Computed values

Calculations on Sr2Pt4P3 in I-4m2 with r2SCAN meta-GGA yield a 450 nm reflectance of 36 %, a 550 nm reflectance of 43 %, a 633 nm reflectance of 45 % and a 650 nm reflectance of 46 %. With r2SCAN meta-GGA, we obtain for Ta12NbO33 in C2 (remark: has imaginary modes) a lowest phonon frequency ω_min (imaginary shown as negative) of -98 cm^-1. With HSE06, on the structure from r2SCAN, we obtain for LiBrO3 in Pnma an optical dielectric constant ε∞ calculated with HSE06 of 3.04. With r2SCAN, from the optical spectrum, we obtain for HfNb14O33 in P-4m2 a free-carrier plasma energy of 3.26 eV. Calculations on the Cu 2p level in ziesite (Cu2V2O7) (reference: copper, in space group 225) with r2SCAN meta-GGA (remark: Divalent Cu's line probably comes out about 2 eV too low, so even the shift's sign may be wrong) yield an initial-state component of the XPS chemical shift of -0.76 eV. Calculations on Pt2AgGa2 in P4/mbm with r2SCAN meta-GGA yield an absorption cross section per unit volume of a small sphere in water from 400 to 700 nm of 15 μm²/μm³ and an absorption cross section per unit volume of a small sphere in water from 700 to 1350 nm of 6.2 μm²/μm³. Calculations on the Zr4NbC4(001) surface in I4/m (film 4.7 angstroms in thickness) with HSE12s yield a workfunction of 3.29 eV. With r2SCAN + spin-orbit coupling, we obtain for VFe5 in P4/mmm an orbital magnetic moment of vanadium with spins along c of -0.024 Bohr magnetons and an orbital moment of V for a-axis magnetisation of -0.026 Bohr magnetons. With CAM-B3LYP, we obtain for SrB2SnS6 in P-1 a computed band gap Eg of 4.96 eV. With HSEsol, we obtain for MoRh2Zn in P4/mmm a computed band gap Eg of 0.00 eV. With DFT (PBEsol), we obtain for MnAl in P4/mmm (pressure: 5 GPa) a lowest optical phonon frequency at Γ (imaginary shown as negative) of 356.1 cm^-1. Calculations on ZnGa4ON4 in R3m (temperature: 300, grain: 20) with Boltzmann equation in PET-MAD, on a structure that the potential relaxed and DFT didn't yield an average lattice thermal conductivity at 300 K from the Boltzmann transport equation with a machine-learned potential of 70.05 W m⁻¹ K⁻¹, a largest eigenvalue of the κl tensor at 300 K (MLIP + BTE) of 78.36 W m⁻¹ K⁻¹, a smallest eigenvalue of κ_lat (ML potential, phonon BTE, T = 300 K) of 53.44 W m⁻¹ K⁻¹, a max/min LTC anisotropy at 300 K (MLIP-BTE) of 1.47, a directionally averaged lattice thermal conductivity κL of the isotopically pure crystal at 300 K from the phonon BTE with an ML potential of 78.74 W m⁻¹ K⁻¹ and a mean relative phonon linewidth at 300 K (BTE, machine-learning potential) of 0.40 %. With r2SCAN+rVV10 and r2SCAN, we obtain for AsS2 in P21 a largest thickness-shear coupling k² of 0.1 %, a maximum clamped-film piezoelectric constant e31,f of 0.06 C/m2 and an energy-harvesting figure of merit FOM_max of 0 GPa. Calculations on Y2ZnIn in Fm-3m with r2SCAN meta-GGA yield a L* of 79, a CIELAB a* (+ red, − green) of 1, a b* of -1 and a CIE 1976 a,b chroma of 1. Calculations on Hf3Al4C6 in R-3m with r2SCAN meta-GGA yield a ΔEf of -0.61 eV per atom. Calculations on CaPd2As in Pnma with r2SCAN meta-GGA yield a modulus of elasticity in shear of 32 GPa and an elastic modulus (E) of 86 GPa. Calculations on NiZr2S4 in Fd-3m with r2SCAN meta-GGA yield an ε″ (interband, 3 eV) of 9.6 and an ε″ (interband, 5 eV) of 6.4. Calculations on H2Te2S4 in P1 with r2SCAN+rVV10 yield a hull distance of 68 meV per atom, a cohesion energy of 2.75 eV per atom, a density of 3.56 g/cm^3 and a formation energy with SOC of 0.007 eV per atom. Calculations on Sc4Hf2Zr in Immm with r2SCAN meta-GGA yield a bare plasma frequency ωpl of 2.61 eV, a Fermi-surface rms average of vF of 2.79 ×10⁵ m/s, a ρλ of 21.5 ×10⁻¹⁶ Ω m², a lowest plasma frequency ωp of 1.65 eV, a maximum plasma frequency of 3.46 eV and a product of resistivity and electron mean free path along the most favourable axis of 13.3 ×10⁻¹⁶ Ω m². Calculations on electrons in the conduction band of Sr4Bi2O in I4mm with HSE06 + spin-orbit coupling yield a Seebeck coefficient α for a doping density of 1e+18/cm³ at 600 K of -432 μV K⁻¹, a Seebeck coefficient α for a doping density of 1e+19/cm³ at 600 K of -242 μV K⁻¹ and a Seebeck coefficient α for a doping density of 1e+20/cm³ at 600 K of -106 μV K⁻¹. Calculations on NaSi in P3m1 with r2SCAN+D3(BJ) yield a ΔEf of 0.00 eV per atom. Calculations on C_O in Ca6In2O in Fm-3m (1 out of 4) with r2SCAN meta-GGA yield a substitution energy E_sub of 6.68 eV. With DFT-LDA, we obtain for InGa2Al3N6 in P3m1 a computed band gap Eg of 1.36 eV. Calculations on La_Ca in SrCa(CO3)2 in Pmc21 with r2SCAN with HSE06 band edges (remark: further charges may be stable) yield a zero-phonon line for hole capture in charge state -1 of 5.04 eV, a Franck–Condon shift for hole capture at charge -1 of 1.71 eV, a mean phonon energy ħω for hole capture at q = -1 of 100 meV, a lower bound on the Huang–Rhys factor S for hole capture in charge state -1 of 17.0, a classical barrier height Eb for nonradiative h⁺ capture at q = -1 of 1.63 eV and a luminescence band maximum for radiative capture of a hole by the defect with charge -1 of 3.33 eV. Calculations on NiRhCuGe in F-43m with r2SCAN meta-GGA yield an absorption cross section per unit volume of a small sphere in water from 400 to 700 nm of 20 μm²/μm³ and an absorption cross section per unit volume of a small sphere in water from 700 to 1350 nm of 6.5 μm²/μm³. With r2SCAN meta-GGA, we obtain for Hf2MoSn in P4/mmm a 450 nm reflectance of 52 %, a 550 nm reflectance of 51 %, a 633 nm reflectance of 52 % and a 650 nm reflectance of 53 %. Calculations on Ni8PdPt6 in C2/m with r2SCAN meta-GGA yield a computed band gap including spin-orbit coupling of 0.00 eV. With r2SCAN meta-GGA, we obtain for the Al2AsP(130) surface in Pmc21 an E_surf of 0.85 J/m^2. Calculations on holes in Bi4GeSe7 in P-3m1 with r2SCAN + spin-orbit coupling (remark: The undoped crystal's own electrons and holes change the coefficient by 10 μV/K or more up to 10¹⁸ per cm³ at 300 K, up to 10¹⁹ at 600 K and up to 10²⁰ at 900 K, and the second set's often at heavier doping and lower temperature too. Those values, of which some even have their sign reversed, hang on the gap, and on giving electrons and holes the same relaxation time. r2SCAN usually makes a gap too narrow. HSE06 gives these bands a gap of 0.23 eV) yield a Seebeck coefficient α for a doping density of 1e+20/cm³ at 900 K of 231 μV K⁻¹ and a Seebeck coefficient α for a doping density of 1e+21/cm³ at 900 K of 121 μV K⁻¹. With r2SCAN meta-GGA, we obtain for La3Zn2Ga9 in Immm an absorption cross section per unit volume of a small sphere in water from 400 to 700 nm of 11 μm²/μm³ and an absorption cross section per unit volume of a small sphere in water from 700 to 1350 nm of 4.0 μm²/μm³. Calculations on La3CoAg2 in Cmmm with r2SCAN meta-GGA yield a 44 component of the elastic stiffness tensor in Voigt notation of 16.4 GPa, a 55 component of the elastic stiffness tensor in Voigt notation of 16.8 GPa and a 66 component of the elastic stiffness tensor in Voigt notation of 18.4 GPa. Calculations on BaCu in P63/mmc with r2SCAN+rVV10 yield a ΔEf of -0.02 eV per atom.